{"compound": "Sc2InTe", "space_group": "P63/mmc", "method": "r²SCAN", "unit cell volume (8 atoms) [Å³]": 204.3}
{"compound": "Cu3Si", "space_group": "I4/mmm", "method": "vdW-DF-cx", "unit cell volume (Z = 2) [Å³]": 92.25}
{"compound": "KI₃", "space_group": "I4/mmm", "method": "PBEsol", "unit cell volume (Z = 2) [Å³]": 324.3}
{"compound": "MnCdNi2", "space_group": "I4/mmm", "method": "r²SCAN", "unit cell volume (8 atoms) [Å³]": 107.5, "volume per atom [Å³]": 13.44}
{"compound": "TiNbTe4", "space_group": "P2/c", "method": "r2SCAN+D4", "unit cell volume (12 atoms) [Å³]": 334.0}
{"compound": "Na₃AlAsP", "space_group": "C2/m", "method": "LDA", "unit cell volume (24 atoms) [Å³]": 529.6}
{"compound": "K2Co2Si2O7(O2)", "space_group": "P-1", "method": "r²SCAN", "unit cell volume [Å³]": 227.6, "number of atoms in the cell": 15}
{"compound": "γ′-Fe₃NiN", "method": "MACE-MPA-0 (machine-learned potential)", "unit cell volume [Å³]": 52.65, "number of atoms in the cell": 5, "volume per atom [Å³]": 10.53}
{"compound": "La₂CCl", "space_group": "R3̄m", "method": "r²SCAN", "unit cell volume (hexagonal axes) [Å³]": 283.9, "number of formula units Z": 3}
{"compound": "In3BN2As2", "space_group": "Cm", "method": "SevenNet-l3i5 (machine-learned potential)", "unit cell volume (16 atoms) [Å³]": 288.7}
{"compound": "ScZrNi₂", "space_group": "Fm3̄m", "method": "r²SCAN", "unit cell volume [Å³]": 255.5, "number of atoms in the cell": 16}
{"compound": "Pb₃Se₂Te", "space_group": "Immm", "method": "PBEsol", "unit cell volume [Å³]": 361.1, "number of atoms in the cell": 12}
{"compound": "W₂Mo₃S₅Se₅", "space_group": "Cm", "method": "r2SCAN+D3(BJ)", "unit cell volume (30 atoms) [Å³]": 577.5}
{"compound": "W₃Mo₃Ni₂", "space_group": "P4mm", "method": "r2SCAN+rVV10", "unit cell volume [Å³]": 114.4, "number of formula units Z": 1}
{"compound": "Sr2ScSbO6", "space_group": "P21/c", "method": "HSE06", "unit cell volume (Z = 2) [Å³]": 259.3, "volume per atom [Å³]": 12.96}
{"compound": "Fe", "space_group": "Fm3̄m", "method": "r²SCAN", "remark": "doubtful", "unit cell volume (4 atoms) [Å³]": 39.74}